Formula  Symmetry  Method  Result
K₂BaTa₂O₇  I4/mmm, no. 139  DFT-PBEsol  volume of the conventional unit cell (24 atoms) 349.7 Å³
Cr₃Re₂C₃  P6̄m2, no. 187  DFT-r2SCAN  volume of the conventional unit cell (Z = 1) 80.72 Å³; volume per atom 10.09 Å³
RuNiSi2  Pmn21  DFT-PBEsol  volume of the conventional unit cell 101.0 Å³; number of formula units Z 2; volume per atom 12.62 Å³
Lu4ZrO4Se4  C2/m  MACE-MPA-0 (machine-learned potential)  volume of the conventional unit cell 492.4 Å³; number of atoms in the cell 26